Within r2SCAN, orthorhombic Ag4PoSe in Amm2, no. 38 is found to have a solar energy absorption of an opaque layer of 63 %, a luminous transmittance of a 10 nm thick film of 42 %, a hyperbolic spectral bandwidth Δ(ħω) of 0.00 eV and a mean imaginary part of the interband dielectric function from 800 to 2500 nm of 10.
Within r²SCAN+rVV10, monoclinic Cu2ZnGeTe3S in Cm, no. 8 is found to have a solar energy absorption of an opaque layer of 67 %, a luminous transmittance of a 10 nm thick film of 54 %, a hyperbolic spectral bandwidth Δ(ħω) of 0.00 eV and a mean imaginary part of the interband dielectric function from 800 to 2500 nm of 6.1.
Within r2SCAN, Ba3Mg4Si4 in Immm is found to have a solar energy absorption of an opaque layer of 51 %, a luminous transmittance of a 10 nm thick film of 16 %, a hyperbolic spectral bandwidth Δ(ħω) of 0.00 eV and a mean imaginary part of the interband dielectric function from 800 to 2500 nm of 6.3.
La6Ge3TeS2 in C2/m was studied in r²SCAN+rVV10, where its solar energy absorption of an opaque layer equals 63 %, its luminous transmittance of a 10 nm thick film equals 48 %, its hyperbolic spectral bandwidth Δ(ħω) equals 0.00 eV and its mean imaginary part of the interband dielectric function from 800 to 2500 nm equals 14.